Task: estimate the r2SCAN+rVV10 result for Ag2ICl2 [Immm].
Answer: E_hull 31 meV/atom, E_coh per atom 2.59 eV per atom, density of states at the Fermi level 0.39 per eV per atom, bare Sommerfeld coefficient 4.60 mJ/(mol K²), ρ 5.27 g/cm³ and formation energy per atom including spin-orbit coupling -0.506 eV per atom

Task: estimate the PBEsol+DMFT result for the (100) surface of Fe3Ir [Pmmn] (8.0 Å thick layer).
Answer: γ 50.28 mJ/(mol K²)

Task: estimate the r2SCAN result for InAlP2 [P-4m2].
Answer: 300 K volume 23.11 Å³ per atom, density at 300 K 3.66 g/cm³, static bulk modulus 79 GPa, bulk modulus B at 0 K 78 GPa, bulk modulus B at 300 K 77 GPa and constant-pressure heat capacity at 300 K 86.8 J/(mol K)

Task: estimate the r2SCAN result for SrY2Si6 [P6/mmm].
Answer: E_hull 109 meV/atom, E_coh per atom 4.69 eV per atom, density of states at the Fermi level 0.51 per eV per atom, bare Sommerfeld coefficient 10.71 mJ/(mol K²) and ρ 3.98 g/cm³

Task: estimate the r2SCAN result for Rh13Al2 [P-1].
Answer: E_hull 53 meV/atom, E_coh per atom 5.45 eV per atom, density of states at the Fermi level 1.00 per eV per atom, bare Sommerfeld coefficient 35.2 mJ/(mol K²) and ρ 11.24 g/cm³

Q: What does r2SCAN+rVV10 give for sulvanite-type copper vanadium telluride (Cu3VTe4)?
A: The constant-volume heat capacity at 50 K is 72.8 J/(mol K), the constant-volume heat capacity at 100 K is 136.0 J/(mol K), the constant-volume heat capacity at 200 K is 178.4 J/(mol K), the constant-volume heat capacity at 298 K is 189.6 J/(mol K), the constant-volume heat capacity at 600 K is 196.8 J/(mol K) and the constant-volume heat capacity at 1000 K is 198.4 J/(mol K).

Q: What does r2SCAN give for CuAg2Zn4 [P1]?
A: The E_hull is 50 meV/atom, the E_coh per atom is 2.25 eV per atom, the density of states at the Fermi level is 0.24 per eV per atom, the bare Sommerfeld coefficient is 3.92 mJ/(mol K²) and the ρ is 8.80 g/cm³.

Q: What does r2SCAN give for Co2FeSi [Fm-3m]?
A: The vibrational contribution to the entropy at 50 K is 2.4 J/(mol K), the vibrational contribution to the entropy at 100 K is 16.8 J/(mol K), the vibrational contribution to the entropy at 200 K is 56.8 J/(mol K), the vibrational contribution to the entropy at 298 K is 89.6 J/(mol K), the vibrational contribution to the entropy at 600 K is 154.8 J/(mol K) and the vibrational contribution to the entropy at 1000 K is 204.4 J/(mol K).

Q: What does ab initio molecular dynamics (r2SCAN, at a learned potential's melting point) give for Sr5Sn3 [I4/mcm]?
A: The AIMD enthalpy change on melting is 152.0 kJ/mol, the volume change on melting is 7.3 %, the volume of the solid at the calculated melting point from ab initio molecular dynamics is 41.03 Å³ per atom, the ρ_liq at the calculated Tm (AIMD) is 3.74 g/cm³, the atom-averaged self-diffusivity of the melt at the predicted melting point from first-principles molecular dynamics is 2.0 10⁻⁵ cm²/s and the AIMD density of states at the Fermi level of the liquid at the calculated melting point is 0.47 per eV and atom.

Q: What does r2SCAN give for ordered Hf0.5Ti0.5O2 [P21212]?
A: The vibrational contribution to the entropy at 50 K is 3.3 J/(mol K), the vibrational contribution to the entropy at 100 K is 12.3 J/(mol K), the vibrational contribution to the entropy at 200 K is 34.5 J/(mol K), the vibrational contribution to the entropy at 298 K is 54.6 J/(mol K), the vibrational contribution to the entropy at 600 K is 99.3 J/(mol K) and the vibrational contribution to the entropy at 1000 K is 135.6 J/(mol K).

Q: What does r2SCAN give for CrFe3Ir4 [I4/mmm]?
A: The E_hull is 32 meV/atom, the E_coh per atom is 5.93 eV per atom, the density of states at the Fermi level is 0.59 per eV per atom, the bare Sommerfeld coefficient is 11.20 mJ/(mol K²), the ρ is 15.38 g/cm³ and the formation energy per atom including spin-orbit coupling is -0.180 eV per atom.

Task: estimate the r2SCAN result for MgHfZnSn [Pmmm].
Answer: E_hull 113 meV/atom, E_coh per atom 3.40 eV per atom, density of states at the Fermi level 0.35 per eV per atom, bare Sommerfeld coefficient 3.32 mJ/(mol K²), ρ 8.36 g/cm³ and formation energy per atom including spin-orbit coupling -0.203 eV per atom

Q: What does PBEsol+DMFT give for Sc3Pd2Hg [P4/mmm]?
A: The γ is 9.336 mJ/(mol K²).

Task: estimate the r2SCAN result for Y3SbO7 [Cmcm].
Answer: constant-volume heat capacity at 50 K 31 J/(mol K), constant-volume heat capacity at 100 K 88 J/(mol K), constant-volume heat capacity at 200 K 170 J/(mol K), constant-volume heat capacity at 298 K 213 J/(mol K), constant-volume heat capacity at 600 K 255 J/(mol K) and constant-volume heat capacity at 1000 K 267 J/(mol K)

Q: What does r2SCAN give for ScCoPtGa [F-43m]?
A: The E_hull is 89 meV/atom, the E_coh per atom is 5.09 eV per atom, the density of states at the Fermi level is 0.26 per eV per atom, the bare Sommerfeld coefficient is 2.40 mJ/(mol K²), the ρ is 10.25 g/cm³ and the formation energy per atom including spin-orbit coupling is -0.765 eV per atom.

Q: What does r2SCAN give for Pd6AuGe [P4/mmm]?
A: The E_hull is 60 meV/atom, the E_coh per atom is 4.19 eV per atom, the density of states at the Fermi level is 0.69 per eV per atom, the bare Sommerfeld coefficient is 13.12 mJ/(mol K²), the ρ is 12.44 g/cm³ and the formation energy per atom including spin-orbit coupling is -0.202 eV per atom.